According to r²SCAN+rVV10, monoclinic Sr3Ge2As4 (C2/c) has a Vzz(Ge) of -5.67 ×10²¹ V/m², a germanium electric field gradient (EFG) asymmetry parameter of 0.64, a modulus of the germanium nuclear quadrupole coupling e²Qq/h of 26.9 MHz and a max. NQR freq. (Ge) of 4.32 MHz.